Simulation summary

Calculations on B2Al3P2As3 in R3m with PET-MAD-S 1.6 (machine-learned potential) yield a conventional cell volume (hexagonal axes, 30 atoms) of 545.6 Å³. With r2SCAN+D3(BJ), we obtain for RbKCaSnO4 in P2/m a conventional cell volume of 121.0 Å³, a number of atoms in the cell of 8 and a volume per atom of 15.13 Å³. Calculations on MgCd2Zn3O6 in Cm with MACE-MPA-0+D3(BJ) (machine-learned potential) yield a cell volume (Z = 2) of 321.9 Å³ and a volume per atom of 13.41 Å³. Calculations on Ga2ScB3P6 in P3m1 with PW91 yield a unit-cell volume (Z = 1) of 201.0 Å³ and a volume per atom of 16.75 Å³. Calculations on TiAlMo12 in P2/m with EAM (force field) yield a unit cell volume (Z = 1) of 222.7 Å³ and a volume per atom of 15.91 Å³. With r2SCAN+U, we obtain for BiCoAsO6 in P312 a volume of the unit cell (Z = 1) of 103.8 Å³. With PBEsol, we obtain for palladium a unit cell volume (4 atoms) of 58.12 Å³. With r2SCAN, we obtain for Ga2Si2O7 in C2/c a cell volume (44 atoms) of 485.3 Å³ and a volume per atom of 11.03 Å³. With PET-OMat-S (machine-learned potential), we obtain for W3Cr3Ga2 in Pmm2 a conventional cell volume (Z = 1) of 112.9 Å³. Calculations on Pt2Au2IrO5 in Pmn21 with r2SCAN yield a unit cell volume (Z = 4) of 502.4 Å³ and a volume per atom of 12.56 Å³. Calculations on TiTaMn4 in F-43m with SOGGA yield a unit cell volume (24 atoms) of 297.8 Å³ and a volume per atom of 12.41 Å³. With PBEsol, we obtain for Nb2W3TiC6 in P4mm a unit cell volume (Z = 1) of 125.0 Å³. Calculations on AgIrTe2 in R-3m with r2SCAN yield a unit cell volume (hexagonal axes, Z = 3) of 332.1 Å³. Calculations on Mn5Si3O12 garnet with PBE yield a unit cell volume of 1701 Å³ and a number of formula units Z of 8. Calculations on La2AgIn3 in Pmm2 with r2SCAN yield a cell volume (6 atoms) of 165.6 Å³ and a volume per atom of 27.60 Å³. With r2SCAN, we obtain for Sc6MnNi in Amm2 a cell volume V of 3390 Å³ and a number of atoms in the cell of 160. Calculations on In4AlAs5 in I-4m2 with r2SCAN yield a cell volume of 545.2 Å³ and a number of formula units Z of 2. Calculations on PdCl2 in Pnnm with PBEsol yield a unit cell volume of 150.1 Å³, a number of formula units Z of 2 and a volume per atom of 25.01 Å³. With r2SCAN, we obtain for SnMoO4 in P2_13 a volume of the conventional unit cell (Z = 4) of 392.6 Å³ and a volume per atom of 16.36 Å³. Calculations on Cs3F2Cl in P-3m1 with r2SCAN yield a unit cell volume (6 atoms) of 189.2 Å³ and a volume per atom of 31.54 Å³. Calculations on FeZnMn4O8 in F-43m with PBE+U yield a unit-cell volume (Z = 4) of 637.8 Å³. Calculations on Ag2Hg2SiSe3S2 in Cc with r2SCAN yield a cell volume V (40 atoms) of 1004 Å³. Calculations on Sr2MnSnO6 in I4/m with PET-OMat-S (machine-learned potential) yield a cell volume of 252.4 Å³, a number of atoms in the cell of 20 and a volume per atom of 12.62 Å³. With PBE+U, we obtain for V2AlO5 in Cmcm a unit cell volume of 353.3 Å³ and a number of formula units Z of 4. With revPBE+D3, we obtain for L12 YbIn3 a unit cell volume of 95.00 Å³ and a number of formula units Z of 1. Calculations on TiNi6Si in P4/mmm with HSE06 yield a volume of the conventional unit cell (8 atoms) of 86.74 Å³ and a volume per atom of 10.84 Å³. Calculations on dicopper tin trisulfide in Cmc2_1 with PBEsol+D3 yield a conventional cell volume of 460.8 Å³ and a number of atoms in the cell of 24. With r2SCAN, we obtain for Li6PS5At in Cc a cell volume V of 1067 Å³ and a number of formula units Z of 4. With revPBE+D3, we obtain for KTP-type thallium titanyl phosphate (remark: D3 may have made this false) a unit cell volume of 917.1 Å³, a number of formula units Z of 8 and a volume per atom of 14.33 Å³. Calculations on Cs2Ca2H2Cl3F in C2/m with r2SCAN yield a unit cell volume (20 atoms) of 513.6 Å³ and a volume per atom of 25.68 Å³. Calculations on Ca4GeSe5 in I4 with PET-OMAD-S (machine-learned potential) yield a cell volume of 495.9 Å³ and a number of formula units Z of 2. With r2SCAN+rVV10, we obtain for CsBaBi in P4/nmm a cell volume (6 atoms) of 322.6 Å³.